Computed values

We ran PBEsol+DMFT on the (10-10) facet of Co3GaSc2 [P63/mmc] (4.3 Å film) and found that its electronic specific heat coefficient is 62.04 mJ/(mol K²).

We ran DFT (r2SCAN) on NbIr3In2 [P4/mmm] and found that its E above hull is 166 meV per atom, its atomization energy per atom is 5.76 eV/atom, its N(EF) is 0.51 per eV per atom, its γ_bare is 7.20 mJ/(mol K²), its calculated density is 15.09 g cm⁻³ and its DFT+SOC formation energy is -0.307 eV/atom.